DFT results

Q: What does r²SCAN+rVV10, harmonic, at constant volume give for FrRa2SbBr2 (P-3m1)?
A: The harmonic heat capacity at 298 K by r2SCAN is 148.2 J/(mol K).

Q: What does GGA-PBEsol give for delafossite ScCuO2 (R-3m)?
A: The entropy at 298.15 K is 88.56 J/(mol K).